{"compound": "Mg5Ag6Al", "space_group": "Immm", "method": "DFT-PBEsol", "ΔH_f [eV atom⁻¹]": -0.2}
{"compound": "Mg2IrZn6", "space_group": "P42/mnm", "method": "DFT-r2SCAN", "electronic density of states N(E_F) with SO coupling [per eV per atom]": 0.25, "E_coh with spin-orbit coupling [eV atom⁻¹]": 2.21}
{"compound": "rhombohedral Sr3Rh7P2", "space_group": "R-3m", "method": "DFT-r2SCAN", "worst-axis ρ_0λ [×10⁻¹⁶ Ω m²]": 20.5}
{"compound": "tetragonal V5Mn4Ru", "space_group": "P4/mmm", "method": "DFT-r2SCAN", "CIE 1976 lightness": 76, "a*": 2, "CIELAB b*": 1, "chroma in the CIE L*a*b* colour space": 2}
{"compound": "Nb48Si15P", "space_group": "P1", "system": "(110) surface", "method": "DFT-r2SCAN", "specific surface energy [J/m^2]": 2.2}
{"compound": "orthorhombic Ba4NiSbO8", "space_group": "Cmmm", "method": "r2SCAN+U", "phonon free energy F_ph(50 K) [meV per atom]": 50, "phonon free energy F_ph(100 K) [meV per atom]": 48, "phonon free energy F_ph(200 K) [meV per atom]": 35, "phonon free energy F_ph(298 K) [meV per atom]": 13, "phonon free energy F_ph(600 K) [meV per atom]": -93, "phonon free energy F_ph(1000 K) [meV per atom]": -291}
{"compound": "trigonal SrBi2O6", "space_group": "P-31m", "system": "+1% [11-20] uniaxial strain", "method": "evGW0@PBEsol", "calculated minimum vertical band gap [eV]": 2.986, "median optical transition energy E_med [eV]": 8.863}
{"compound": "monoclinic BaSr2CaTe4", "space_group": "P2/m", "system": "(100) biaxial strain, ε = +0.5%", "method": "DFT-r2SCAN", "ε(0)": 12}